Calculated properties

PdS₂Ti (space group No. 12); r²SCAN+rVV10; V/N 16.9 Å3/atom
InMgSrZn (space group No. 160); r²SCAN; V/N 27.6 Å3/atom
CsPS₄Zn (space group No. 11); r²SCAN+rVV10; V/N 26.7 Å3/atom
Pt₂Sr₅ (space group No. 15); r²SCAN; V/N 35.5 Å3/atom
Zr5Ru3 (space group P4/mmm), -2.25% uniaxial strain along [110]; r²SCAN-L; V/N 18.6 Å3/atom
HfMnPdRh (space group No. 216); GGA-PBEsol; V/N 15.6 Å3/atom
AgAu₈ (space group No. 139), uniaxial strain ε = -1% along [110]; r²SCAN; V/N 17.6 Å3/atom
ordered Mg₀.₂₅Cd₀.₅Zn₀.₂₅Se (space group No. 160); SCAN+rVV10; V/N 26.2 Å3/atom
Al₂Au₂Ba (space group No. 139); r²SCAN; V/N 23.5 Å3/atom
CoBe7 (space group Fm-3m); r²SCAN; V/N 8.2 Å3/atom
AuGa₃V₁₂ (space group No. 47); r²SCAN; V/N 14.0 Å3/atom
C₃GeSiSn (space group No. 8); GGA-PBEsol; V/N 12.9 Å3/atom
Zr4NbGa3 (space group I4/mmm); GGA-PBEsol; V/N 18.6 Å3/atom
In₃P₄Tl (space group No. 215); r²SCAN; V/N 26.2 Å3/atom
Au₂GaTi₃ (space group No. 123); optB88-vdW; V/N 16.5 Å3/atom
CuHf₃Rh₂ (space group No. 123); HSE; V/N 17.2 Å3/atom
ordered CaIn₂Si₁.₅Ge₀.₅ (space group No. 8); PET-MAD-S 1.6 (machine-learned potential); V/N 24.7 Å3/atom
monoclinic AlGaO₃ (space group No. 12); r²SCANh; V/N 9.8 Å3/atom
Sb₃ZnZr₅ (space group No. 193); r²SCAN; V/N 21.0 Å3/atom
O₆RuY₂ (space group No. 15); r²SCAN; V/N 12.6 Å3/atom
Bi₂SrZn (space group No. 139); r²SCAN+rVV10; V/N 29.3 Å3/atom
RhCuZn6 (space group Pmm2); r²SCAN; V/N 13.3 Å3/atom
Se2S (space group C2), -1.2% biaxial strain in the (010) plane; MACE-MPA-0+D3(BJ) (machine-learned potential); V/N 27.5 Å3/atom
Au₂O₃Sn₂ (space group No. 14); r²SCAN+rVV10; V/N 15.0 Å3/atom